Simulation summary

amorphous Zr₀.₆₆Pd₀.₂₁N₀.₁₃
functional: r²SCAN
remark: a learned potential made the glass
harmonic heat capacity (100 K): 0.187 J/(g K)
harmonic heat capacity (150 K): 0.229 J/(g K)
harmonic heat capacity (200 K): 0.251 J/(g K)
harmonic heat capacity (250 K): 0.264 J/(g K)
harmonic heat capacity (300 K): 0.273 J/(g K)
harmonic heat capacity (400 K): 0.282 J/(g K)

tetragonal SrMn₂Si₂ [I4/mmm, tetragonal]
functional: r²SCAN
states at the Fermi level per eV per atom of its element (Sr 4d): 0.15
states at the Fermi level per eV per atom of its element (Mn 3d): 0.32
states at the Fermi level per eV per atom of its element (Si 3p): 0.12

hexagonal Sc₂RuAl₃ [P6₃/mmc, hexagonal], neutral point defect V_{Ru}, Ru-rich
functional: r²SCAN
unrelaxed formation energy: 3.42 eV

cubic LiSiB [F4̄3m, cubic]
functional: r²SCAN
energy above hull: 38 meV/atom
cohesive energy: 4.32 eV/atom
density: 2.45 g/cm³

monoclinic lithium monoarsenide (LiAs) [P2₁/c, monoclinic]
functional: r²SCAN
energy to give off solid As: 0.07 eV per As atom
mass that the first step gives off as As: 61.0 %

monoclinic Bi₃AsTe₃ [P2₁/m, monoclinic]
functional: HSE06+SOC
undoped conductivity over relaxation time (third, 300 K): 2.6 ×10¹⁸ per Ω m s
undoped conductivity over relaxation time (third, 600 K): 8.5 ×10¹⁸ per Ω m s
undoped conductivity over relaxation time (third, 900 K): 16 ×10¹⁸ per Ω m s

cubic Ti₃PtN [Pm3̄m, cubic]
functional: r²SCAN
states at the Fermi level per eV per atom of its element (Ti 3d): 0.65
states at the Fermi level per eV per atom of its element (Pt 5d): 0.23
states at the Fermi level per eV per atom of its element (N 2p): 0.025

orthorhombic Er₅Si₄ [Pnma, orthorhombic]
functional: r²SCAN
absorption of a small sphere in water (400 to 700 nm): 15 μm²/μm³
absorption of a small sphere in water (700 to 1350 nm): 5.8 μm²/μm³

rhombohedral AuSb₂Te [R3̄m, rhombohedral]
functional: r²SCAN+rVV10
electrons per atom (filled shells, Te 5s): 1.9
band centre from the Fermi level (filled shells, Te 5s): -11.55 eV
electrons per atom (filled shells, Te 5p): 4.1
band centre from the Fermi level (filled shells, Te 5p): -3.23 eV

monoclinic Nb₃SI₇ [P2₁/c, monoclinic]
functional: r²SCAN+rVV10
field gradient Vzz (S): -4.82 ×10²¹ V/m²
field gradient's asymmetry (S): 0.10
quadrupole coupling size (S): 8.08 MHz
highest NQR line (S): 4.05 MHz

monoclinic C₁₀H₁₀N₂O₄ [P2₁/c, monoclinic]
functional: r²SCAN+rVV10
elastic constant (C46): -0.9 GPa

rhombohedral MgAg₄Al₂ [R3̄m, rhombohedral]
functional: r²SCAN
bulk modulus: 76 GPa

hexagonal YHfPd₄Al₂ [P6̄m2, hexagonal]
functional: r²SCAN
mean Bader basin volume (Y): 15.0 Å³
mean Bader basin volume (Hf): 14.1 Å³
mean Bader basin volume (Pd): 23.7 Å³
mean Bader basin volume (Al): 9.2 Å³

hexagonal YAu₅ [P6̄2m, hexagonal]
functional: r²SCAN
states at the Fermi level per eV per atom of its element (Y 4d): 1.16
states at the Fermi level per eV per atom of its element (Au 5d): 0.083

KPb2Br5 [I4/mcm], holes
functional: r²SCAN+SOC
highest power factor over relaxation time (300 K): 18 ×10¹⁰ W/(m K² s)
highest power factor over relaxation time (600 K): 28 ×10¹⁰ W/(m K² s)
highest power factor over relaxation time (900 K): 30 ×10¹⁰ W/(m K² s)

hexagonal Mn₃Cu₄Ge₂ [P6̄2m, hexagonal]
functional: r²SCAN
mean Bader charge (Mn): 0.65 e
mean Bader charge (Cu): -0.20 e
mean Bader charge (Ge): -0.57 e

monoclinic TaFe₂Pd₈ [C2/m, monoclinic]
functional: r²SCAN
volume: 14.7 Å³/atom

monoclinic Fr₃CeF₇ [Cm, monoclinic]
functional: r²SCAN+U
energy above hull: 0.0 meV/atom
density: 5.55 g/cm³

TlBr3 [C2/m]
functional: r²SCAN+rVV10 shifted to the HSE06 gap
refractive index at long wavelengths: 2.22
electronic permittivity: 4.93
refractive index at 589 nm: 2.42
birefringence at long wavelengths: 0.018
birefringence at 589 nm: 0.037
onset of direct absorption at 1 per μm: 2.53 eV

orthorhombic Ba₃AlS₄Cl [Pnma, orthorhombic], at 300 K
functional: r²SCAN+rVV10
median free path (heat carriers): 22 nm
median speed (heat carriers): 2.1 km/s
median lifetime (heat carriers): 9.0 ps

tetragonal Zr₃Se₂ [I4/mmm, tetragonal]
functional: BEEF-vdW
formation energy: -1.04 eV/atom

tetragonal MnIr₈ [I4/mmm, tetragonal]
functional: GGA-PBEsol
lowest optical phonon at the zone centre (negative if imaginary): 111.8 cm⁻¹

tetragonal KNa₂CuO₂ [I4mm, tetragonal]
functional: r²SCAN
density: 2.98 g/cm³

tetragonal Sr₂Pt₃CuAl₄ [P4̄m2, tetragonal]
functional: r²SCAN
states at the Fermi level: 0.48 per eV per atom